{"formula": "LaLu2In3", "sg": "P4/mmm", "xc": "PET-OMat-S (machine-learned potential)", "volume per atom [A^3/atom]": 27.1}
{"formula": "VSb2", "sg": "Pnnm", "case": "no spin", "xc": "r2SCAN", "E_f [eV/atom]": 0.07}